First-principles data

crystal	space group	system	method	remark	result	observed
TbAgSe$_2$	I4$_1$md, tetragonal	mobile electrons	HSE06	-	thermoelectric power at 900 K and a carrier density of 1e+18 cm⁻³ -496 uV/K; thermoelectric power at 900 K and a carrier density of 1e+19 cm⁻³ -307 uV/K; thermoelectric power at 900 K and a carrier density of 1e+20 cm⁻³ -182 uV/K; thermoelectric power at 900 K and a carrier density of 1e+21 cm⁻³ -133 uV/K	-
C8H6FNO	P21	-	r²SCAN+rVV10	-	energy separation between the two highest valence bands 0.00 eV	-
L12 trinickel silicide	-	-	PBEsol	-	ΔE$_f$ -0.53 eV/atom	formation enthalpy -35.5 kcal/mol (298 K)
RbCu$_2$Br$_2$Cl	Cmcm, orthorhombic	-	r²SCAN+rVV10	-	electric field gradient V$_{zz}$ at Cl 4.30 ×10²¹ V/m²; η$_Q$(Cl) 0.13; magnitude of C$_Q$(Cl) 8.49 MHz; highest nuclear quadrupole resonance frequency of chlorine 4.26 MHz	-
HfZrFeIr	F$\bar{4}$3m, cubic	-	r²SCAN	-	ε″ (interband, 0.5 eV) 50; ε″ (interband, 0.75 eV) 43; ε″ (interband, 1 eV) 31; ε″ (interband, 1.25 eV) 25; ε″ (interband, 1.5 eV) 27; ε″ (interband, 2 eV) 17	-
Ti$_2$RuGa$_2$	P4/mbm, tetragonal	-	r²SCAN	-	V/N 15.1 Å³ per atom	-
Dy2Be2GeO7	P-421m	-	r²SCAN	4f levels left out	energy above the convex hull 0.0 meV/atom; mass per unit volume 6.73 g/cm³	-
C$_6$H$_8$N$_4$S	C2/c, monoclinic	-	r²SCAN+rVV10	-	average Bader charge of C 0.39 e; average Bader charge of H 0.26 e; average Bader charge of N -1.08 e; average Bader charge of S -0.11 e	-
MgPdF$_4$	Cmmm, orthorhombic	-	r²SCAN	-	11 component of the elastic stiffness tensor in Voigt notation 212 GPa; 12 component of the elastic stiffness tensor in Voigt notation 21.9 GPa; 13 component of the elastic stiffness tensor in Voigt notation 54.1 GPa; 22 component of the elastic stiffness tensor in Voigt notation 196 GPa; 23 component of the elastic stiffness tensor in Voigt notation 101 GPa; 33 component of the elastic stiffness tensor in Voigt notation 168 GPa	-
(2 1 1) Ca$_4$Al$_6$O$_{12}$Te surface	I$\bar{4}$3m, cubic	-	r²SCAN	-	surface energy per unit area 1.36 J/m2	-
Pt$_2$Cu$_5$Zn	Pbam, orthorhombic	-	r²SCAN	-	D(E$_F$) 0.21 per eV per atom	-
α-calcium borohydride	Fddd, orthorhombic	-	r²SCAN	-	mass per unit volume 1.11 g/cm³	Ca(BH4)2 (phase not stated): density 1.069 g/cm³
Ta$_2$Te$_3$	R$\bar{3}$m, rhombohedral	-	r²SCAN+rVV10	-	magnetic moment per atom 0.00 μ_B/atom	-
CaBr$_2$·6H$_2$O	P321, trigonal	Se$_\text{Br}$ defect, at the allowed chemical potentials that minimize its formation energy	r²SCAN+rVV10 with HSE06 band edges	-	defect formation energy at mid-gap 0.76 eV	-
Ba$_2$Mn$_3$O$_8$	C2/m, monoclinic	-	r²SCAN+U	-	magnetic moment per atom 0.00 μ_B/atom	-
Gd$_5$Sn$_3$O	P6$_3$/mcm, hexagonal	-	r²SCAN	-	Gd-5d N(E$_F$) per eV per Gd atom 0.46; Gd-4f N(E$_F$) per eV per Gd atom 0.019; Sn-5s N(E$_F$) per eV per Sn atom 0.004; Sn-5p N(E$_F$) per eV per Sn atom 0.11; O-2p N(E$_F$) per eV per O atom 0.040	-
melt-quenched amorphous O$_{66.67}$Ti$_{33.33}$	-	Mn$_\text{Ti}$ defect	HSE06	this method missed its lab check; a learned potential made the glass	trap level σ over sites (vertical transition 0 → -1, energies from E$_v$) 0.16 eV; trap level σ over sites (vertical transition -1 → 0, energies from E$_v$) 0.29 eV; trap level σ over sites (vertical transition -2 → -1, energies from E$_v$) 0.43 eV	-
SnNb2F11	Ibam	-	r²SCAN	-	current spin polarisation P 100 %	-
Ba$_3$SrMg$_2$Si$_4$O$_{14}$	Cm, monoclinic	-	r²SCAN	signs depend on the cell's orientation	piezoelectric strain constant d11 0.1 pC/N; piezoelectric strain constant d12 0.0 pC/N; piezoelectric strain constant d13 0.6 pC/N; piezoelectric strain constant d15 -0.8 pC/N; piezoelectric strain constant d24 2.4 pC/N; piezoelectric strain constant d26 1.3 pC/N	-
ThAl	Cmcm, orthorhombic	-	r²SCAN	-	D(E$_F$) 0.61 per eV per atom	-
HfNbRh$_6$	P$\bar{6}$m2, hexagonal	-	r²SCAN	-	colour parameter L* 82; color coordinate a* -1; CIELAB yellow-blue coordinate b* -4; chroma in the CIE L*a*b* colour space 4	-
A15 Nb$_3$Pb	-	-	HSEsol	-	magnetic moment per atom 0.17 μ_B/atom	-
BaMg$_6$Tl$_2$	P4/mmm, tetragonal	-	r²SCAN	-	ε″ (interband, 0.5 eV) 65; ε″ (interband, 0.75 eV) 46; ε″ (interband, 1 eV) 31; ε″ (interband, 1.25 eV) 45; ε″ (interband, 1.5 eV) 29; ε″ (interband, 2 eV) 18	-
Cu$_2$SnCl$_6$	R3, rhombohedral	biaxial ε$_∥$ = +1.5%, (0001) plane	r²SCAN+D3(BJ)	-	ε$_⊥$ (normal to the (0001) plane) -0.694 %	-